β-CdTeO3 in Pnma, #62 by r²SCAN0 => unit cell volume (Z = 16) 1194 Å³, volume per atom 14.92 Å³
In3GaN4 in P-43m, #215 by PET-MAD-S 1.6+D3(BJ) (machine-learned potential) => unit cell volume 114.4 Å³, number of atoms in the cell 8, volume per atom 14.30 Å³